Computed values

Ti2PdAuAl2 [P-6m2, hexagonal] by r2SCAN -> Drude plasma frequency 3.71 eV, vF,rms 4.36 ×10⁵ m/s, product of resistivity and mean free path 16.8 ×10⁻¹⁶ Ω m², smallest intraband plasma frequency 3.08 eV, largest principal plasma frequency 4.72 eV, ρ × λ (best axis) 11.3 ×10⁻¹⁶ Ω m²
HfPd3 [Pm-3m, cubic] by r2SCAN -> Drude plasma frequency 2.59 eV, vF,rms 5.68 ×10⁵ m/s, product of resistivity and mean free path 51.0 ×10⁻¹⁶ Ω m²
Hf3MnAl3Ge2 [P-62m, hexagonal] by r2SCAN -> Drude plasma frequency 2.40 eV, vF,rms 3.16 ×10⁵ m/s, product of resistivity and mean free path 30.1 ×10⁻¹⁶ Ω m², smallest intraband plasma frequency 2.37 eV, largest principal plasma frequency 2.41 eV, ρ × λ (best axis) 26.9 ×10⁻¹⁶ Ω m²
CaMg4Zn2 [P42/mnm, tetragonal] by r2SCAN -> Drude plasma frequency 4.90 eV, vF,rms 6.07 ×10⁵ m/s, product of resistivity and mean free path 13.8 ×10⁻¹⁶ Ω m², smallest intraband plasma frequency 4.58 eV, largest principal plasma frequency 5.46 eV, ρ × λ (best axis) 11.9 ×10⁻¹⁶ Ω m²
ScTi5In6 [Immm, orthorhombic] by r2SCAN -> Drude plasma frequency 2.66 eV, vF,rms 3.61 ×10⁵ m/s, product of resistivity and mean free path 27.9 ×10⁻¹⁶ Ω m², smallest intraband plasma frequency 1.90 eV, largest principal plasma frequency 3.21 eV, ρ × λ (best axis) 19.0 ×10⁻¹⁶ Ω m²
W2Co3Rh3 [P-6m2, hexagonal] by r2SCAN -> Drude plasma frequency 2.96 eV, vF,rms 2.81 ×10⁵ m/s, product of resistivity and mean free path 18.7 ×10⁻¹⁶ Ω m², smallest intraband plasma frequency 2.76 eV, largest principal plasma frequency 3.05 eV, ρ × λ (best axis) 18.5 ×10⁻¹⁶ Ω m²
CdBiSb [C2, monoclinic] by r²SCAN+rVV10 -> Drude plasma frequency 1.70 eV, vF,rms 5.86 ×10⁵ m/s, product of resistivity and mean free path 115 ×10⁻¹⁶ Ω m², smallest intraband plasma frequency 0.76 eV, largest principal plasma frequency 2.73 eV, ρ × λ (best axis) 50.0 ×10⁻¹⁶ Ω m²
Hf6ZrNb [Amm2] by r2SCAN -> Drude plasma frequency 2.81 eV, vF,rms 2.81 ×10⁵ m/s, product of resistivity and mean free path 19.6 ×10⁻¹⁶ Ω m², smallest intraband plasma frequency 2.41 eV, largest principal plasma frequency 3.10 eV, ρ × λ (best axis) 16.0 ×10⁻¹⁶ Ω m²
Y2Fe2B2CN [P4mm, tetragonal] by r2SCAN -> Drude plasma frequency 2.45 eV, vF,rms 3.25 ×10⁵ m/s, product of resistivity and mean free path 30.3 ×10⁻¹⁶ Ω m², smallest intraband plasma frequency 1.08 eV, largest principal plasma frequency 2.90 eV, ρ × λ (best axis) 22.0 ×10⁻¹⁶ Ω m²
CaTa2Ru3 [P4/mmm] by r2SCAN -> Drude plasma frequency 2.14 eV, vF,rms 3.41 ×10⁵ m/s, product of resistivity and mean free path 41.1 ×10⁻¹⁶ Ω m², smallest intraband plasma frequency 2.12 eV, largest principal plasma frequency 2.17 eV, ρ × λ (best axis) 40.4 ×10⁻¹⁶ Ω m²
NbZnGa2 [P4/mmm, tetragonal] by r2SCAN -> Drude plasma frequency 6.02 eV, vF,rms 7.17 ×10⁵ m/s, product of resistivity and mean free path 10.9 ×10⁻¹⁶ Ω m², smallest intraband plasma frequency 5.91 eV, largest principal plasma frequency 6.08 eV, ρ × λ (best axis) 10.4 ×10⁻¹⁶ Ω m²
La3IrSe2 [Fddd, orthorhombic] by r²SCAN+rVV10 -> Drude plasma frequency 1.71 eV, vF,rms 2.34 ×10⁵ m/s, product of resistivity and mean free path 43.5 ×10⁻¹⁶ Ω m², smallest intraband plasma frequency 0.90 eV, largest principal plasma frequency 2.15 eV, ρ × λ (best axis) 27.7 ×10⁻¹⁶ Ω m²
Sr3Ir2Ga4 [C2/m] by r2SCAN -> Drude plasma frequency 2.71 eV, vF,rms 3.51 ×10⁵ m/s, product of resistivity and mean free path 25.6 ×10⁻¹⁶ Ω m², smallest intraband plasma frequency 1.68 eV, largest principal plasma frequency 3.11 eV, ρ × λ (best axis) 19.3 ×10⁻¹⁶ Ω m²
Sr3Ni2Zn2As4 [P-3m1, trigonal] by r2SCAN -> Drude plasma frequency 2.95 eV, vF,rms 4.07 ×10⁵ m/s, product of resistivity and mean free path 27.9 ×10⁻¹⁶ Ω m², smallest intraband plasma frequency 0.14 eV, largest principal plasma frequency 3.61 eV, ρ × λ (best axis) 18.6 ×10⁻¹⁶ Ω m²
La3Pt3Si7 [Amm2] by r2SCAN -> Drude plasma frequency 3.01 eV, vF,rms 4.18 ×10⁵ m/s, product of resistivity and mean free path 25.2 ×10⁻¹⁶ Ω m², smallest intraband plasma frequency 1.75 eV, largest principal plasma frequency 3.48 eV, ρ × λ (best axis) 19.3 ×10⁻¹⁶ Ω m²
Ca2Au12Zn5 [R-3m, rhombohedral] by r2SCAN -> Drude plasma frequency 5.16 eV, vF,rms 7.87 ×10⁵ m/s, product of resistivity and mean free path 15.4 ×10⁻¹⁶ Ω m², smallest intraband plasma frequency 4.91 eV, largest principal plasma frequency 5.65 eV, ρ × λ (best axis) 13.7 ×10⁻¹⁶ Ω m²